{"compound": "AlFe₂Dy", "space_group": "No. 164", "method": "DFT-r2SCAN", "unit cell volume (24 atoms) [Å³]": 400.8, "volume per atom [Å³]": 16.70}
{"compound": "TiO₂", "space_group": "No. 154", "method": "MACE-MPA-0 (machine-learned potential)", "conventional cell volume (9 atoms) [Å³]": 177.5, "volume per atom [Å³]": 19.72}
{"compound": "AlB₂", "space_group": "No. 191", "method": "DFT-PBE", "unit cell volume [Å³]": 25.66, "number of formula units Z": 1}
{"compound": "Al₄CuAg₂", "space_group": "No. 44", "method": "r2SCAN+D3(BJ)-ATM", "volume of the conventional unit cell [Å³]": 214.2, "number of formula units Z": 2}
{"compound": "Cu₁₁Se₆", "space_group": "No. 2", "method": "DFT-r2SCAN", "volume of the unit cell [Å³]": 309.1, "number of formula units Z": 1}
{"compound": "Hg₅O", "space_group": "No. 166", "method": "r2SCAN+rVV10", "cell volume V (hexagonal axes) [Å³]": 391.0, "number of formula units Z": 3, "volume per atom [Å³]": 21.72}
{"compound": "ZnSb₂O₆", "space_group": "No. 136", "method": "DFT-r2SCAN", "cell volume V (Z = 2) [Å³]": 203.0}
{"compound": "beta-Y₂Si₂O₇", "method": "DFT-r2SCAN", "volume of the conventional unit cell (22 atoms) [Å³]": 286.8}
{"compound": "wurtzite MgTe", "method": "revTPSS", "unit cell volume [Å³]": 136.5, "number of formula units Z": 2}
{"compound": "WZnN₂", "space_group": "No. 186", "method": "MACE-MPA-0 (machine-learned potential)", "unit cell volume [Å³]": 85.73, "number of atoms in the cell": 8, "volume per atom [Å³]": 10.72}
{"compound": "Ba3Mn7O10", "space_group": "Pmmm", "method": "r2SCAN+U", "volume of the unit cell [Å³]": 276.6, "number of formula units Z": 1}
{"compound": "AgIn", "space_group": "P-6m2", "method": "MACE-MPA-0 (machine-learned potential)", "unit cell volume [Å³]": 42.41, "number of atoms in the cell": 2}
{"compound": "TaRuPb₂O₆", "space_group": "No. 123", "method": "WC", "cell volume V (10 atoms) [Å³]": 127.4}
{"compound": "SrCF", "space_group": "No. 12", "method": "SevenNet-l3i5 (machine-learned potential)", "conventional cell volume (Z = 4) [Å³]": 221.5, "volume per atom [Å³]": 18.46}
{"compound": "In₃PAs₂", "space_group": "No. 119", "method": "DFT (LDA)", "unit cell volume [Å³]": 320.5, "number of atoms in the cell": 12}
{"compound": "Ir₂PuCa₂", "space_group": "No. 71", "method": "DFT-r2SCAN", "unit cell volume [Å³]": 233.1, "number of atoms in the cell": 10}